Within r²SCAN+rVV10, Rb2NbCl6 [I4/mmm] is found to have a cell volume (Z = 2) of 494.5 Å³ and a volume per atom of 27.47 Å³.
Within DFT-r2SCAN, Ba2LaBiO6 [R-3] is found to have a volume of the conventional unit cell (hexagonal axes) of 511.8 Å³ and a number of formula units Z of 3.
Within DFT (LDA), Al6As5P [Cm] is found to have a conventional cell volume (Z = 2) of 527.4 Å³.
Within DFT-r2SCAN, Ba2HoTaO6 [Fm-3m] is found to have a cell volume V (40 atoms) of 603.0 Å³ and a volume per atom of 15.07 Å³.